First-principles data

Compound	Symmetry	Case	Theory	Remark	Result
Cu2In2Te3S	C2, no. 5	p-type conduction	r2SCAN with spin–orbit coupling	The undoped crystal's own electrons and holes change the coefficient by 10 μV/K or more up to 10¹⁸ per cm³ at 600 K and up to 10¹⁹ at 900 K, and the second set's often at heavier doping and lower temperature too. Those values, of which some even have their sign reversed, hang on the gap, and on giving electrons and holes the same relaxation time. r2SCAN usually makes a gap too narrow. HSE06 gives these bands a gap of 0.85 eV	(PF/τ)_max (300 K, abs(S) ≥ 100 μV/K) 5.9 ×10¹⁰ W/(m K² s); (PF/τ)_max (600 K, abs(S) ≥ 100 μV/K) 24 ×10¹⁰ W/(m K² s)
half-Heusler FeZrTe	-	conduction electrons	r2SCAN with spin–orbit coupling	The undoped crystal's own electrons and holes change the coefficient by 10 μV/K or more up to 10¹⁸ per cm³ at 900 K, and the second set's often at heavier doping and lower temperature too. Those values hang on the gap, and on giving electrons and holes the same relaxation time. r2SCAN usually makes a gap too narrow. HSE06 gives these bands a gap of 1.77 eV	peak relaxation-time-normalized power factor at 300 K 46 ×10¹⁰ W/(m K² s); peak relaxation-time-normalized power factor at 600 K 93 ×10¹⁰ W/(m K² s); peak relaxation-time-normalized power factor at 900 K 120 ×10¹⁰ W/(m K² s)
Y2TiMoO8	I-4	holes	HSE06 with spin–orbit coupling	-	peak relaxation-time-normalized power factor at 300 K 21 ×10¹⁰ W/(m K² s); peak relaxation-time-normalized power factor at 600 K 31 ×10¹⁰ W/(m K² s); peak relaxation-time-normalized power factor at 900 K 31 ×10¹⁰ W/(m K² s)
triclinic Mg2V2O7	-	conduction electrons	HSE06 with spin–orbit coupling	The electrons are so heavy that they may hop rather than move in bands, which the calculation assumes	peak relaxation-time-normalized power factor at 300 K 4.6 ×10¹⁰ W/(m K² s); peak relaxation-time-normalized power factor at 600 K 5.4 ×10¹⁰ W/(m K² s); peak relaxation-time-normalized power factor at 900 K 5.2 ×10¹⁰ W/(m K² s)
tetragonal BaC2	I4/mmm	holes	r2SCAN with spin–orbit coupling	-	peak relaxation-time-normalized power factor at 300 K 94 ×10¹⁰ W/(m K² s); peak relaxation-time-normalized power factor at 600 K 110 ×10¹⁰ W/(m K² s); peak relaxation-time-normalized power factor at 900 K 120 ×10¹⁰ W/(m K² s)
YZn3N3	P6_3/mmc, no. 194	conduction electrons	r2SCAN with spin–orbit coupling	-	peak relaxation-time-normalized power factor at 300 K 1.6 ×10¹⁰ W/(m K² s); peak relaxation-time-normalized power factor at 600 K 4.4 ×10¹⁰ W/(m K² s); peak relaxation-time-normalized power factor at 900 K 8.1 ×10¹⁰ W/(m K² s)
Sr2TiO4	P2_1/c, no. 14	conduction electrons	HSE06 with spin–orbit coupling	-	peak relaxation-time-normalized power factor at 300 K 4.1 ×10¹⁰ W/(m K² s); peak relaxation-time-normalized power factor at 600 K 8.5 ×10¹⁰ W/(m K² s); peak relaxation-time-normalized power factor at 900 K 13 ×10¹⁰ W/(m K² s)
MgIn2O4	Imma	holes	r2SCAN with spin–orbit coupling	-	peak relaxation-time-normalized power factor at 300 K 29 ×10¹⁰ W/(m K² s); peak relaxation-time-normalized power factor at 600 K 41 ×10¹⁰ W/(m K² s); peak relaxation-time-normalized power factor at 900 K 45 ×10¹⁰ W/(m K² s)
SrAg2SnSe4	I222	holes	HSE06 with spin–orbit coupling	-	peak relaxation-time-normalized power factor at 300 K 2.8 ×10¹⁰ W/(m K² s); peak relaxation-time-normalized power factor at 600 K 7.8 ×10¹⁰ W/(m K² s); peak relaxation-time-normalized power factor at 900 K 14 ×10¹⁰ W/(m K² s)
Sc4Se5S	C2/m, no. 12	p-type conduction	HSE06 with spin–orbit coupling	-	peak relaxation-time-normalized power factor at 300 K 5.2 ×10¹⁰ W/(m K² s); peak relaxation-time-normalized power factor at 600 K 15 ×10¹⁰ W/(m K² s); peak relaxation-time-normalized power factor at 900 K 25 ×10¹⁰ W/(m K² s)
MgZn3Se4	P-43m	holes	HSE06 with spin–orbit coupling	-	(PF/τ)_max (600 K, abs(S) ≥ 100 μV/K) 25 ×10¹⁰ W/(m K² s)
K4CdBr6	R-3c, no. 167	conduction electrons	r2SCAN with spin–orbit coupling	-	peak relaxation-time-normalized power factor at 300 K 2.7 ×10¹⁰ W/(m K² s); peak relaxation-time-normalized power factor at 600 K 6.9 ×10¹⁰ W/(m K² s); peak relaxation-time-normalized power factor at 900 K 11 ×10¹⁰ W/(m K² s)